Ag$_2$PtPd [F222]
functional: PET-MAD-S 1.6 (machine-learned potential)
unit-cell volume: 257.5 Å³
number of atoms in the cell: 16